| Formula | Symmetry | Theory | Remark | Result |
|---|---|---|---|---|
| Ge3 Mn5 | P6_3/mcm | AM05 | - | net moment 13.32 μB/formula unit |
| Cr1 Np3 Rb4 S8 | R-3m | r2SCAN+rVV10 | - | total spin moment 15.00 μB/formula unit |
| Bi2 Ni6 Sb3 Sc3 | Pmmn | PBE | - | total spin moment 0.00 μB/formula unit |
| Ag2 Br4 Co1 | I-42m | HSE06 | other calculations of this phase find no net moment | total magnetic moment per formula unit 3.00 μB |
| B1 SrO | - | r²SCAN | - | net magnetic moment 0.00 μB per formula unit |
| L12 Ni3Mn | - | WC | - | magnetic moment 4.65 μB/formula unit |
| B2 CoTi | Pm-3m | PBE | - | total spin moment 0.88 μB per formula unit |
| Co2 Fe5 Mn1 | I4/mmm | LDA | another spin order may be lower | magnetic moment 16.54 μB per formula unit |